DFT results

With PBEsol with the coupling to phonons, we obtain for the Na-Ra compound Na2Ra [P63/mmc] a linear specific heat coefficient of 5.02 mJ/(mol K²).

With an independent-particle absorption spectrum (r2SCAN, shifted to HSE06's gap), we obtain for Hg3GeF6 [C2/m] (remark: by direct transitions alone, 0.31 eV above the indirect gap) an E(α = 1 μm⁻¹) of 2.96 eV.

Calculations on iron(IV) fluoride [C2/c] with r2SCAN+U yield a crystallographic density Dx of 3.09 g/cm^3.

Calculations on KMo2F7 [Fm-3m] with r2SCAN+U yield a crystallographic density Dx of 4.33 g/cm^3 and a formation energy with respect to competing phases of 287 meV/atom.

Calculations on (C2N2SCl2)2(Cl2) [P-1] with r2SCAN+D4 yield a crystallographic density Dx of 1.92 g/cm^3.

With GGA-PBE, we obtain for the (1 0 0) surface plane of CoNiSi4 (cobalt nickel silicide) [C2/m] (t_film = 6.2 Å) a mean nearest-neighbour (NN) spacing of 2.295 angstrom, a film thickness measured between the outermost atomic centers of 4.485 angstrom and a min. internuclear distance of 2.273 angstrom.

With PET-MAD-S 1.6 (machine-learned potential), we obtain for the Zn-Al compound Zn2Al3 [Immm] (remark: without LO-TO splitting) a highest phonon wavenumber at q = 0 (without LO–TO splitting) of 293 cm-1.

Calculations on Ta2Nb3 [R-3m] with PET-OMat-S (machine-learned potential) yield a lowest optical-branch frequency at the BZ center (negative for an imaginary mode) of 99.30 cm-1.

With DFT-LDA, we obtain for TiAlN2 (titanium aluminum nitride) [P4/mmm] a Debye temperature from elastic constants of 1034 K.

Calculations on ordered In0.5Ga0.5Te [R3m] with PBE+D3(BJ) yield a V/N of 32.5 Å³ per atom.

With GGA-PBE, we obtain for Sc3Ru3BP2 [P-62m] a crystallographic density Dx of 6.63 g/cm^3, a formation energy with respect to competing phases of -48 meV/atom, a cohesive energy of the solid of 6.16 eV/atom and a density of states at the Fermi energy of 0.22 per eV per atom.

Calculations on Th5Si4Te3 [R3m] with r2SCAN, from the Fermi surface yield a mean intraband plasma frequency of 3.93 eV.

With GW (G0W0 from PBE), we obtain for half-Heusler TiCoSb [F-43m] (+2.4% biaxial strain in the (001) plane) a computed minimum direct energy gap of 1.964 eV.

Calculations on Si: silicon with 2 Si added, structure 943310 with PBEsol yield an energy relative to the starting structure of -1.71 eV.

Calculations on the Sr-Mg-Pd-Ag compound SrMgPd2Ag [Pmmn] (spin-restricted) with r²SCAN yield a crystallographic density Dx of 6.91 g/cm^3, a cohesive energy of the solid of 3.38 eV/atom and a density of states at the Fermi energy of 0.32 per eV per atom.

Calculations on ordered Hg0.25Zn0.75O [I-4m2] with r2SCAN+rVV10 yield a formation energy from the elements of -1.28 eV/atom.

Calculations on the Ta-Ti-Al compound TaTiAl6 [Cmmm] with GGA-PBEsol yield a crystallographic density Dx of 5.201 g/cm^3, a mean nearest-neighbour (NN) spacing of 2.696 angstrom, an a of 5.401 angstrom, a unit-cell parameter b of 8.549 angstrom, a c of 5.403 angstrom and a mean nearest-neighbour (NN) distance of titanium for a coordination number of 12 of 2.810 angstrom.

With SCAN, we obtain for half-Heusler TiNiSi a conduction-band effective mass of 0.90 m_0.

Calculations on K2ZnO2 [Ibam] (start: r²SCAN) with GW (G0W0 from r2SCAN) yield a computed bandgap of 4.43 eV.

Calculations on FeNiB2 (iron nickel boride) [Pmc21] with r²SCAN yield a crystallographic density Dx of 7.06 g/cm^3 and a density of states at the Fermi energy of 0.47 per eV per atom.

With r²SCAN, we obtain for Na2PtO3 [C2/m] a crystallographic density Dx of 7.16 g/cm^3, a formation energy with respect to competing phases of 6 meV/atom and a cohesive energy of the solid of 4.06 eV/atom.

Calculations on SrAgF4 (strontium silver fluoride) [I4/mcm] with r²SCAN yield a V/N of 15.4 Å³ per atom.

With r²SCAN, we obtain for CaS2O6 [R-3m] a net magnetic moment μ of 0.00 μ_B/atom.

With HSE, we obtain for Cu2SiS3 [Imm2] a formation energy from the elements of -0.57 eV/atom.

With DFT-LDA, we obtain for germanium carbide [R-3m] (+3% strain along the [1-100] axis, no transverse cell relaxation) a hole effective mass (harmonic mean over directions) of 0.302 m_0.

Calculations on Cu2ZnGa [Pnma] with a learned potential, quasi-harmonic to first order, on a structure that the potential relaxed and DFT didn't yield an average linear thermal expansion coefficient at 300 K (machine-learning potential) of 19.7 ×10⁻⁶ K⁻¹, a Grüneisen parameter γ at 300 K (MLIP) of 2.21, a (∂P/∂T)_V at 300 K from a machine-learned interatomic potential of 6.73 MPa/K, a MLIP-predicted coefficient of thermal expansion αa at 300 K of 22.7 ×10⁻⁶ K⁻¹, a linear thermal expansivity parallel to b at T = 300 K (machine-learned force field) of 15.0 ×10⁻⁶ K⁻¹ and a thermal expansion coefficient along the c axis at 300 K from a machine-learned potential of 21.3 ×10⁻⁶ K⁻¹.

With r²SCAN, we obtain for tetragonal BaNi2As2 [I4/mmm] a transport spin polarization (negative if minority spins dominate) of 0.0 %.

Calculations on Nb2GeH2 [I4/mmm] with PBEsol with the coupling to phonons yield a linear specific heat coefficient of 10.85 mJ/(mol K²).

Calculations on cubic zirconium(III) nitride with MS2 yield a near-Fermi-level density of states (DOS, window half-width ≈ 0.4 eV) of 0.322 states/eV per atom.

With r2SCAN, of the electrons alone, at long wavelengths, we obtain for PbY2Br4Cl4 [C2/m] a linear birefringence of 0.196 and a real part of the refractive index of 1.845.

Calculations on iodine(III) fluoride [Pnma] with HSE yield a computed minimum direct energy gap of 3.60 eV.

Calculations on Lu2Hf2S3 (lutetium hafnium sulfide) [P-3m1] (spin-restricted) with GGA-PBE yield a crystallographic density Dx of 9.70 g/cm^3, a cohesive energy of the solid of 5.70 eV/atom and a density of states at the Fermi energy of 0.63 per eV per atom.